compound  symmetry  system  theory  remark  result
LaAgSnTe3  P21/m  hole-type charge carriers  r²SCAN with spin–orbit coupling  The undoped crystal's own electrons and holes change the coefficient by 10 μV/K or more up to 10¹⁸ per cm³ at 900 K, and the second set's often at heavier doping and lower temperature too. Those values hang on the gap, and on giving electrons and holes the same relaxation time. r2SCAN usually makes a gap too narrow. HSE06 gives these bands a gap of 1.11 eV  600 K Seebeck coefficient when doped to 1e+18 carriers per cubic centimeter 487 uV/K; 600 K Seebeck coefficient when doped to 1e+19 carriers per cubic centimeter 292 uV/K; 600 K Seebeck coefficient when doped to 1e+20 carriers per cubic centimeter 128 uV/K
Mg6SeS5  C2/m  hole-type charge carriers  HSE06 with spin–orbit coupling  -  600 K Seebeck coefficient when doped to 1e+18 carriers per cubic centimeter 711 uV/K; 600 K Seebeck coefficient when doped to 1e+19 carriers per cubic centimeter 513 uV/K; 600 K Seebeck coefficient when doped to 1e+20 carriers per cubic centimeter 319 uV/K; 600 K Seebeck coefficient when doped to 1e+21 carriers per cubic centimeter 145 uV/K
LiGaAs2O7  C2  hole-type charge carriers  HSE06 with spin–orbit coupling  -  600 K Seebeck coefficient when doped to 1e+18 carriers per cubic centimeter 797 uV/K; 600 K Seebeck coefficient when doped to 1e+19 carriers per cubic centimeter 598 uV/K; 600 K Seebeck coefficient when doped to 1e+20 carriers per cubic centimeter 401 uV/K; 600 K Seebeck coefficient when doped to 1e+21 carriers per cubic centimeter 208 uV/K
MgZn2P2  P-3m1  electron carriers  r²SCAN with spin–orbit coupling  The undoped crystal's own electrons and holes change the coefficient by 10 μV/K or more up to 10¹⁸ per cm³ at 900 K, and the second set's often at heavier doping and lower temperature too. Those values hang on the gap, and on giving electrons and holes the same relaxation time. r2SCAN usually makes a gap too narrow. HSE06 gives these bands a gap of 1.22 eV  600 K Seebeck coefficient when doped to 1e+18 carriers per cubic centimeter -580 uV/K; 600 K Seebeck coefficient when doped to 1e+19 carriers per cubic centimeter -384 uV/K; 600 K Seebeck coefficient when doped to 1e+20 carriers per cubic centimeter -202 uV/K; 600 K Seebeck coefficient when doped to 1e+21 carriers per cubic centimeter -76 uV/K
BaZn(SeO4)2  R-3  hole-type charge carriers  r²SCAN with spin–orbit coupling  The holes are so heavy that they may hop rather than move in bands, which the calculation assumes  600 K Seebeck coefficient when doped to 1e+18 carriers per cubic centimeter 856 uV/K; 600 K Seebeck coefficient when doped to 1e+19 carriers per cubic centimeter 658 uV/K; 600 K Seebeck coefficient when doped to 1e+20 carriers per cubic centimeter 460 uV/K; 600 K Seebeck coefficient when doped to 1e+21 carriers per cubic centimeter 261 uV/K
Ga2Ti2O7  P21/c  electron carriers  r²SCAN with spin–orbit coupling  -  600 K Seebeck coefficient when doped to 1e+18 carriers per cubic centimeter -788 uV/K; 600 K Seebeck coefficient when doped to 1e+19 carriers per cubic centimeter -590 uV/K; 600 K Seebeck coefficient when doped to 1e+20 carriers per cubic centimeter -392 uV/K; 600 K Seebeck coefficient when doped to 1e+21 carriers per cubic centimeter -193 uV/K
Zn3BeS4  I-42m  hole-type charge carriers  r²SCAN with spin–orbit coupling  -  600 K Seebeck coefficient when doped to 1e+18 carriers per cubic centimeter 687 uV/K; 600 K Seebeck coefficient when doped to 1e+19 carriers per cubic centimeter 489 uV/K; 600 K Seebeck coefficient when doped to 1e+20 carriers per cubic centimeter 296 uV/K; 600 K Seebeck coefficient when doped to 1e+21 carriers per cubic centimeter 126 uV/K
Ag2CdSiS4  Pmn21  hole-type charge carriers  HSE06 with spin–orbit coupling  -  600 K Seebeck coefficient when doped to 1e+18 carriers per cubic centimeter 623 uV/K; 600 K Seebeck coefficient when doped to 1e+19 carriers per cubic centimeter 426 uV/K; 600 K Seebeck coefficient when doped to 1e+20 carriers per cubic centimeter 238 uV/K; 600 K Seebeck coefficient when doped to 1e+21 carriers per cubic centimeter 95 uV/K
AgScSeS  R3m  holes  HSE06 with spin–orbit coupling  -  600 K Seebeck coefficient when doped to 1e+18 carriers per cubic centimeter 506 uV/K; 600 K Seebeck coefficient when doped to 1e+19 carriers per cubic centimeter 312 uV/K; 600 K Seebeck coefficient when doped to 1e+20 carriers per cubic centimeter 154 uV/K; 600 K Seebeck coefficient when doped to 1e+21 carriers per cubic centimeter 79 uV/K
SnSbBS4  P21  electron carriers  r²SCAN with spin–orbit coupling  -  600 K Seebeck coefficient when doped to 1e+18 carriers per cubic centimeter -617 uV/K; 600 K Seebeck coefficient when doped to 1e+19 carriers per cubic centimeter -420 uV/K; 600 K Seebeck coefficient when doped to 1e+20 carriers per cubic centimeter -236 uV/K; 600 K Seebeck coefficient when doped to 1e+21 carriers per cubic centimeter -105 uV/K
BaSr2Ti2O7  I4/mmm  hole-type charge carriers  r²SCAN with spin–orbit coupling  -  600 K Seebeck coefficient when doped to 1e+18 carriers per cubic centimeter 772 uV/K; 600 K Seebeck coefficient when doped to 1e+19 carriers per cubic centimeter 574 uV/K; 600 K Seebeck coefficient when doped to 1e+20 carriers per cubic centimeter 380 uV/K; 600 K Seebeck coefficient when doped to 1e+21 carriers per cubic centimeter 210 uV/K
CaCdSn  P-62m  electron carriers  r²SCAN with spin–orbit coupling  The undoped crystal's own electrons and holes change the coefficient by 10 μV/K or more up to 10²⁰ per cm³ at 300 K, up to 10²¹ at 600 K and up to 10²¹ at 900 K, and the second set's often at heavier doping and lower temperature too. Those values hang on the overlap, and on giving electrons and holes the same relaxation time. r2SCAN can close a real gap. HSE06 gives these bands no gap  600 K Seebeck coefficient when doped to 1e+18 carriers per cubic centimeter -79 uV/K; 600 K Seebeck coefficient when doped to 1e+19 carriers per cubic centimeter -79 uV/K; 600 K Seebeck coefficient when doped to 1e+20 carriers per cubic centimeter -83 uV/K; 600 K Seebeck coefficient when doped to 1e+21 carriers per cubic centimeter -53 uV/K